Computed values

Task: estimate the r²SCAN result for Mn₄P₆N₁₂S (space group I4̄3m).
Answer: vibrational entropy at 50 K 14 J/(mol K), vibrational entropy at 100 K 64 J/(mol K), vibrational entropy at 200 K 193 J/(mol K), vibrational entropy at 298 K 313 J/(mol K), vibrational entropy at 600 K 607 J/(mol K) and vibrational entropy at 1000 K 869 J/(mol K)

Q: What does r²SCAN give for solid PdSb?
A: The reaction volume change ΔV/V0 (elements → compound) is -11.3 %, the ΔHf is -84.2 kJ/mol, the energy with respect to the most stable combination of other phases is -6.6 kJ/mol, the E is 92.5 GPa, the bulk modulus (K) is 115 GPa and the rigidity modulus is 34 GPa.

Task: estimate the r²SCAN result for InGeSbO₆ (space group P4₂nm).
Answer: vibrational entropy at 50 K 6.3 J/(mol K), vibrational entropy at 100 K 30.6 J/(mol K), vibrational entropy at 200 K 93.6 J/(mol K), vibrational entropy at 298 K 151.2 J/(mol K), vibrational entropy at 600 K 281.7 J/(mol K) and vibrational entropy at 1000 K 389.7 J/(mol K)

Task: estimate the PBEsol+DMFT result for Cu₃Ti₂Ca (space group P4/mmm).
Answer: coefficient of the T-linear term in the electronic heat capacity 28.578 mJ/(mol K²)

Task: estimate the PBEsol+DMFT result for Sn₂NbSSe₅ (space group P3m1).
Answer: coefficient of the T-linear term in the electronic heat capacity 8.982 mJ/(mol K²)

Q: What does PBEsol+DMFT give for CrN (space group P6₃mc) (in the unit cell of MoN)?
A: The coefficient of the T-linear term in the electronic heat capacity is 10.770 mJ/(mol K²).

Q: What does r²SCAN give for LaNiCu2 (space group R3m)?
A: The energy above the ground-state hull is 25 meV/atom, the cohesive energy is 4.28 eV/atom, the N(EF) is 0.50 per eV per atom, the unenhanced Sommerfeld coefficient γ is 4.76 mJ/(mol K²) and the crystallographic density Dx is 7.52 g cm⁻³.

Q: What does r²SCAN give for Pt₂Ti (space group Immm)?
A: The energy above the ground-state hull is 43 meV/atom, the cohesive energy is 6.29 eV/atom, the N(EF) is 0.57 per eV per atom, the unenhanced Sommerfeld coefficient γ is 4.02 mJ/(mol K²), the crystallographic density Dx is 15.9 g cm⁻³ and the ΔHf (incl. SOC) is -0.922 eV/atom.

Task: estimate the r²SCAN result for Hf2MnRh (space group P4/mmm).
Answer: energy above the ground-state hull 59 meV/atom, cohesive energy 5.84 eV/atom, N(EF) 0.31 per eV per atom, unenhanced Sommerfeld coefficient γ 2.96 mJ/(mol K²), crystallographic density Dx 13.06 g cm⁻³ and ΔHf (incl. SOC) -0.499 eV/atom

Task: estimate the r²SCAN result for CaBi₆O₂₀P₄ (space group P1̄).
Answer: vibrational entropy at 50 K 78 J/(mol K), vibrational entropy at 100 K 220 J/(mol K), vibrational entropy at 200 K 474 J/(mol K), vibrational entropy at 298 K 676 J/(mol K), vibrational entropy at 600 K 1119 J/(mol K) and vibrational entropy at 1000 K 1485 J/(mol K)

Q: What does r²SCAN give for Cu3TaSe2S2 (space group Cmm2)?
A: The CV at 50 K is 60.8 J/(mol K), the CV at 100 K is 121.6 J/(mol K), the CV at 200 K is 170.4 J/(mol K), the CV at 298 K is 184.8 J/(mol K), the CV at 600 K is 196.0 J/(mol K) and the CV at 1000 K is 198.4 J/(mol K).

Task: estimate the r²SCAN+U result for Ca2CrTaO6 (space group P21/c).
Answer: vibrational entropy at 50 K 8 J/(mol K), vibrational entropy at 100 K 38 J/(mol K), vibrational entropy at 200 K 116 J/(mol K), vibrational entropy at 298 K 185 J/(mol K), vibrational entropy at 600 K 335 J/(mol K) and vibrational entropy at 1000 K 457 J/(mol K)

Q: What does r²SCAN give for SnAu₉ (space group C2/m)?
A: The energy above the ground-state hull is 32 meV/atom, the cohesive energy is 3.40 eV/atom, the N(EF) is 0.29 per eV per atom, the unenhanced Sommerfeld coefficient γ is 6.9 mJ/(mol K²), the crystallographic density Dx is 17.36 g cm⁻³ and the ΔHf (incl. SOC) is 0.012 eV/atom.

Q: What does PBEsol+DMFT give for BiIn₃Ni₂ (space group Fmm2) (in the unit cell of Ag₂In₃Bi)?
A: The coefficient of the T-linear term in the electronic heat capacity is 15.084 mJ/(mol K²).

Task: estimate the r²SCAN result for Li₂KBO₃ (space group Pnma).
Answer: vibrational entropy at 50 K 12.6 J/(mol K), vibrational entropy at 100 K 37.8 J/(mol K), vibrational entropy at 200 K 87.5 J/(mol K), vibrational entropy at 298 K 129.5 J/(mol K), vibrational entropy at 600 K 224.7 J/(mol K) and vibrational entropy at 1000 K 305.9 J/(mol K)

Q: What does PBEsol+DMFT give for Sn₃CoY₂ (space group Cm)?
A: The coefficient of the T-linear term in the electronic heat capacity is 8.856 mJ/(mol K²).

Q: What does r²SCAN+rVV10 give for Bi₂Sr₆PSe (space group P2₁/c)?
A: The energy above the ground-state hull is 88 meV/atom, the cohesive energy is 3.62 eV/atom, the N(EF) is 0.27 per eV per atom, the unenhanced Sommerfeld coefficient γ is 6.3 mJ/(mol K²), the crystallographic density Dx is 4.74 g cm⁻³ and the ΔHf (incl. SOC) is -1.310 eV/atom.

Q: What does r²SCAN give for amorphous W68Fe16Mo16 (remark: a learned potential made the glass; some cells are partly ordered)?
A: The vibrational entropy (300 K) is 4.34 k_B per atom and the vibrational zero-point energy is 28.1 meV/atom.

Task: estimate the r²SCAN+U result for RhCoSr₂O₆ (space group C2/m).
Answer: vibrational entropy at 50 K 15 J/(mol K), vibrational entropy at 100 K 59 J/(mol K), vibrational entropy at 200 K 152 J/(mol K), vibrational entropy at 298 K 227 J/(mol K), vibrational entropy at 600 K 383 J/(mol K) and vibrational entropy at 1000 K 507 J/(mol K)

Task: estimate the r²SCAN result for half-Heusler AlLiGe.
Answer: vibrational entropy at 50 K 3.6 J/(mol K), vibrational entropy at 100 K 16.8 J/(mol K), vibrational entropy at 200 K 47.1 J/(mol K), vibrational entropy at 298 K 71.7 J/(mol K), vibrational entropy at 600 K 120.3 J/(mol K) and vibrational entropy at 1000 K 157.5 J/(mol K)

Task: estimate the PBEsol+DMFT result for AlCoRu₆ (space group Pm3̄).
Answer: coefficient of the T-linear term in the electronic heat capacity 53.888 mJ/(mol K²)

Q: What does PBEsol+DMFT give for SnRh₃CaGe (space group P6̄m2)?
A: The coefficient of the T-linear term in the electronic heat capacity is 6.666 mJ/(mol K²).

Q: What does r²SCAN give for Zn₃Cu₂Ba₂ (space group C2/m)?
A: The energy above the ground-state hull is 47 meV/atom, the cohesive energy is 2.45 eV/atom, the N(EF) is 0.58 per eV per atom, the unenhanced Sommerfeld coefficient γ is 9.59 mJ/(mol K²) and the crystallographic density Dx is 6.24 g cm⁻³.

Q: What does r²SCAN+U give for Fe₃Cu₂P₆TeO₂₄ (space group P1)?
A: The energy above the ground-state hull is 63 meV/atom, the N(EF) is 0.30 per eV per atom, the unenhanced Sommerfeld coefficient γ is 25.6 mJ/(mol K²), the crystallographic density Dx is 3.71 g cm⁻³ and the ΔHf (incl. SOC) is -1.969 eV/atom.

Q: What does PBEsol+DMFT give for Pd₂MgSrSi₂ (space group P3̄m1)?
A: The coefficient of the T-linear term in the electronic heat capacity is 5.688 mJ/(mol K²).

Q: What does r²SCAN give for Al₉Ga₂La₃ (space group Immm)?
A: The energy above the ground-state hull is 48 meV/atom, the cohesive energy is 3.98 eV/atom, the N(EF) is 0.27 per eV per atom, the unenhanced Sommerfeld coefficient γ is 8.8 mJ/(mol K²) and the crystallographic density Dx is 4.52 g cm⁻³.

Q: What does PET-OMAD-S (machine-learned potential) give for half-Heusler MgLiSb?
A: The softest optical mode frequency at q = 0 (negative if unstable) is 217.2 1/cm, the αV/3 (300 K) is 16.26 10⁻⁶/K, the Grüneisen constant γ at 300 K is 1.128, the Cp (300 K) is 70.14 J/(mol K) and the S(298.15 K) is 95.19 J/(mol K).

Q: What does r²SCAN give for Pt₃IrBa₂Ge₄ (space group P4̄m2)?
A: The energy above the ground-state hull is 71 meV/atom, the cohesive energy is 5.12 eV/atom, the N(EF) is 0.50 per eV per atom, the unenhanced Sommerfeld coefficient γ is 11.8 mJ/(mol K²), the crystallographic density Dx is 10.79 g cm⁻³ and the ΔHf (incl. SOC) is -0.724 eV/atom.

Task: estimate the r²SCAN result for GaZn₂SbO₆ (space group R3).
Answer: CV at 50 K 25 J/(mol K), CV at 100 K 76 J/(mol K), CV at 200 K 150 J/(mol K), CV at 298 K 190 J/(mol K), CV at 600 K 231 J/(mol K) and CV at 1000 K 243 J/(mol K)

Q: What does r²SCAN give for Rh₃Co₃Ta₂ (space group Pmmm)?
A: The energy above the ground-state hull is 20 meV/atom, the cohesive energy is 6.16 eV/atom, the N(EF) is 0.54 per eV per atom, the unenhanced Sommerfeld coefficient γ is 10.16 mJ/(mol K²), the crystallographic density Dx is 13.11 g cm⁻³ and the ΔHf (incl. SOC) is -0.365 eV/atom.

Q: What does r²SCAN give for Ga₁₂Pd₆Ba (space group R3̄m)?
A: The energy above the ground-state hull is 42 meV/atom, the cohesive energy is 3.71 eV/atom, the N(EF) is 0.26 per eV per atom, the unenhanced Sommerfeld coefficient γ is 11.8 mJ/(mol K²) and the crystallographic density Dx is 8.04 g cm⁻³.

Q: What does r²SCAN give for Al₈RhSc₂ (space group P4/mmm)?
A: The energy above the ground-state hull is 1 meV/atom, the cohesive energy is 4.44 eV/atom, the N(EF) is 0.29 per eV per atom, the unenhanced Sommerfeld coefficient γ is 7.5 mJ/(mol K²) and the crystallographic density Dx is 3.64 g cm⁻³.